| Formula | Symmetry | Functional | Free-carrier plasma frequency [eV] | rms electron group velocity at EF [×10⁵ m/s] | λ × ρ0 [×10⁻¹⁶ Ω m²] | ωp,min [eV] | Largest principal plasma frequency [eV] | Resistivity–mean free path product along the best axis [×10⁻¹⁶ Ω m²] |
|---|---|---|---|---|---|---|---|---|
| Co₆MgAs₂P₂ | #38 | r2SCAN | 2.39 | 2.51 | 24.1 | 1.99 | 2.89 | 15.8 |
| Zn₃Sr₂Ge | #25 | r2SCAN | 3.95 | 5.58 | 19.1 | 3.64 | 4.18 | 17.3 |
| Ni₆V₇ | #166 | r2SCAN | 1.53 | 1.03 | 23.9 | 1.39 | 1.59 | 22.2 |
| AmZnFrSe₃ | #63 | r2SCAN+rVV10 | 1.41 | 2.51 | 67.1 | 0.24 | 2.02 | 34.5 |
| Y6Sn2BiSe3 | C2/m | r2SCAN+rVV10 | 3.06 | 6.52 | 35.1 | 2.91 | 3.16 | 32.0 |
| Al₁₄GaGe | #38 | r2SCAN | 9.16 | 11.6 | 7.29 | 8.88 | 9.53 | 7.13 |
| Ga₃AuAg₄Ba₂ | #115 | r2SCAN | 4.02 | 4.95 | 16.5 | 3.01 | 4.44 | 13.4 |
| Au₆MgGe | #139 | r2SCAN | 6.32 | 9.43 | 12.2 | 5.60 | 6.65 | 11.5 |